compound	space group	theory	result
triclinic C14H4S12	P-1	r²SCAN+D3(BJ)-ATM	unit cell volume (Z = 1) 460.6 Å³
BaMoO4	I41/amd	GGA-PBEsol	unit cell volume 449.1 Å³; number of atoms in the cell 24; volume per atom 18.71 Å³
Ce2TiWN6	P21/c	r²SCAN	cell volume (Z = 2) 240.4 Å³
tetragonal Ca2MgIn2	P4/mbm	r²SCAN	conventional cell volume (Z = 2) 292.9 Å³
orthorhombic Cs4RaNp3O12	Amm2	r²SCAN+rVV10	conventional cell volume (Z = 2) 771.6 Å³
cubic Li2YTl	Fm-3m	r²SCAN	conventional cell volume 316.6 Å³; number of formula units Z 4
trigonal Ge3Si2C3	P3m1	PET-OMat-S (machine-learned potential)	conventional cell volume 118.3 Å³; number of atoms in the cell 8; volume per atom 14.78 Å³
tetragonal Fe4Ir	I4/m	SevenNet-0 (machine-learned potential)	unit cell volume (Z = 2) 119.1 Å³; volume per atom 11.91 Å³